Calculated properties

Calculations on Hf₂C (Fd3̄m, no. 227) with DFT (r2SCAN) yield a dip position in the reflection spectrum of 550 nm and a reflectivity at the dip of 46 %. With DFT (r2SCAN), we obtain for Sr₃Pd₂Pt₂Ga₄ (P3̄m1, no. 164) a dip position in the reflection spectrum of 400 nm and a reflectivity at the dip of 38 %. With DFT (r2SCAN), we obtain for Hf₂BiP (P6₃/mmc, no. 194) a dip position in the reflection spectrum of 440 nm and a reflectivity at the dip of 42 %. Calculations on La₄B₄Cl₅ (C2/m, no. 12) with DFT (r2SCAN) yield a dip position in the reflection spectrum of 420 nm and a reflectivity at the dip of 17 %. Calculations on TaNb2W3Mo6 (Immm) with DFT (r2SCAN) yield a dip position in the reflection spectrum of 550 nm and a reflectivity at the dip of 53 %. With DFT (r2SCAN), we obtain for TiRuIr₆ (P4/mmm, no. 123) a dip position in the reflection spectrum of 610 nm and a reflectivity at the dip of 64 %. With DFT (r2SCAN), we obtain for Ag₂Au₅Zn (I4/mmm, no. 139) a dip position in the reflection spectrum of 440 nm and a reflectivity at the dip of 42 %. Calculations on AgAl8 (I4/mmm) with DFT (r2SCAN) yield a dip position in the reflection spectrum of 690 nm and a reflectivity at the dip of 83 %.